Simulation summary

When tetragonal RhPtAg2Al4 [P4mm] is calculated with HSE06, the formation energy from the elements is -0.60 eV/atom.
When V6Ga2P [P-62m] is calculated with r²SCAN, the formation energy from the elements is -0.47 eV/atom.